Computed values

When Na2CaOsH6 (R-3) is calculated with r²SCAN, the unit cell volume (hexagonal axes) is 324.9 Å³, the number of formula units Z is 3 and the volume per atom is 10.83 Å³.
When Y<sub>3</sub>AgC (Pnma, no. 62) is calculated with r²SCAN, the volume of the unit cell is 467.2 Å³ and the number of formula units Z is 4.
We ran MACE-MPA-0 (machine-learned potential) on ZrRuSi (P-62m) and found that its volume of the conventional unit cell (9 atoms) is 145.4 Å³.
We ran r²SCAN+rVV10 on Sr<sub>2</sub>CuO<sub>3</sub> (Immm, no. 71) and found that its cell volume V is 171.6 Å³ and its number of atoms in the cell is 12.
When ordered Zr<sub>0.5</sub>Ti<sub>0.5</sub>O<sub>2</sub> (P2<sub>1</sub>/m, no. 11) is calculated with RPBE (remark: doubtful: it relaxed to a cell whose proportions differ from the given one's by over 8%), the unit cell volume is 147.6 Å³ and the number of atoms in the cell is 12.
We ran r²SCAN on VRuCoPt (Pmmm, no. 47) and found that its unit cell volume is 51.36 Å³ and its number of formula units Z is 1.
We ran r²SCAN+SOC on Mg<sub>4</sub>CuGa (I422, no. 97) and found that its cell volume (Z = 2) is 226.4 Å³.
When pyrite-type PtAs<sub>2</sub> is calculated with optB88-vdW, the cell volume (12 atoms) is 223.7 Å³.
When VCr2 (I4/mmm) is calculated with PBEsol, the unit cell volume is 69.79 Å³ and the number of atoms in the cell is 6.
When NbMoCN (R3m) is calculated with WC, the cell volume V (hexagonal axes) is 128.5 Å³ and the number of atoms in the cell is 12.
We ran r²SCAN on K<sub>4</sub>PbPu<sub>3</sub>O<sub>12</sub> (Im-3m, no. 229) and found that its volume of the unit cell (40 atoms) is 640.8 Å³.
We ran PBEsol on HfCrN<sub>2</sub> (P-6m2, no. 187) and found that its unit cell volume is 39.11 Å³ and its number of formula units Z is 1.
We ran PET-OMat-S (machine-learned potential) on MgHg3S4 (Pm) and found that its cell volume (8 atoms) is 207.7 Å³.
We ran r²SCAN+rVV10 on K<sub>2</sub>PtI<sub>4</sub>Cl<sub>2</sub> (C2/m, no. 12) and found that its unit cell volume (18 atoms) is 600.1 Å³ and its volume per atom is 33.34 Å³.
We ran MACE-MPA-0 (machine-learned potential) on Ge<sub>3</sub>Si<sub>3</sub>N<sub>8</sub> (Pm, no. 6) and found that its unit-cell volume is 162.1 Å³, its number of formula units Z is 1 and its volume per atom is 11.58 Å³.
We ran r²SCAN on ZrRhCu<sub>2</sub> (I-4m2, no. 119) and found that its volume of the conventional unit cell is 116.2 Å³ and its number of atoms in the cell is 8.